Simulation summary

compound & space group & system & theory & remark & result & experimental value \\
\hline
Na2Ti2Sb2O & I4/mmm & - & PBEsol+DMFT at 600 K with a fixed double counting & - & magnetic ions' share of the states at the poorer edge of the gap by DMFT, taken as 0 if there is no gap or a wide band sets it 0.0 % & - \\
cubic zinc sulfide & - & -1.5% uniaxial strain along [111] & GW (G₀W₀@PBE) & - & calculated band gap 3.34 eV & unstrained ZnS (sphalerite, F-43m): band gap = 3.6 eV (at Γ) \\
Pb$_2$CuF$_6$ (lead copper fluoride) & I4/mmm, tetragonal & - & r²SCAN & - & largest atomic moment 0.77 μB; magnetisation 0.10 T; size of the spin polarisation at Fermi level 100 %; lead of parallel spins over the best other order 0.0 meV per magnetic atom & - \\
InGaSe$_2$ (indium gallium selenide) & P3m1, trigonal & nanosheet, 4 layers & PET-OMat-S+D3(BJ) (machine-learned potential) & - & cleavage energy 0.34 J/m² & - \\
Ti2AlN & P63/mmc & -1% biaxial strain in the (0001) plane & GGA-PBEsol & - & resistivity at 300 K 17.2 μΩ cm & unstrained Ti2AlN (MAX phase, P63/mmc): resistivity = 35.002 μΩ cm (polycrystal, conductivity of a pellet) \\
CdCS$_3$ & R$\bar{3}$c, rhombohedral & - & SevenNet-l3i5 (machine-learned potential) & - & bulk modulus 47 GPa & - \\
ScNbBe2C2 & P-6m2 & - & r²SCAN & - & energy of formation -0.52 eV per atom & - \\
CaSrTi$_2$O$_6$ (calcium strontium titanium oxide) & P4mm, tetragonal & +3% biaxial strain in the (001) plane, other dimensions held & GGA-PBE & doubtful & hole mass (harmonic mean over directions) 1.536 m_e & - \\
TaWC (tantalum tungsten carbide) & P3m1, trigonal & on the lattice of TaNbC & GGA-PBE & - & calculated band gap 0.00 eV & - \\
Ta2TiC3 & I4/mmm & - & r²SCAN & - & energy of formation -0.90 eV per atom & - \\
CdO6Pb2W & #146 & - & r²SCAN & - & density 9.45 g/cm³; energy above competing phases 11 meV/atom; cohesive energy 4.91 eV/atom & - \\
ZrC$_2$ (zirconium carbide) & P6/mmm, hexagonal & - & SCAN & - & density of states within about 0.2 eV of the Fermi level 0.291 states/eV per atom; mean Fermi velocity 8.647 10⁵ m/s & - \\